Calculated properties

Compound; Space group; Case; Method; Remark; Result
(1 1 0) LiNO3·3H2O surface; Cmcm, no. 63; top layer half a layer of Li, then 2 O, from the bulk band edges; r²SCAN+rVV10; -; E_vac − E_VBM 7.5 eV
BaTe2; I4/mcm, no. 140; hole-type charge carriers; r²SCAN + spin-orbit coupling; The undoped crystal's own electrons and holes change the coefficient by 10 μV/K or more up to 10¹⁸ per cm³ at 600 K and up to 10¹⁹ at 900 K, and the second set's often at heavier doping and lower temperature too. Those values hang on the gap, and on giving electrons and holes the same relaxation time. r2SCAN usually makes a gap too narrow. HSE06 gives these bands a gap of 1.06 eV; "Seebeck coefficient (1e+18 cm⁻³ doping, 600 K) 500 uV/K; Seebeck coefficient (1e+19 cm⁻³ doping, 600 K) 317 uV/K; Seebeck coefficient (1e+20 cm⁻³ doping, 600 K) 143 uV/K; Seebeck coefficient (1e+21 cm⁻³ doping, 600 K) 48 uV/K"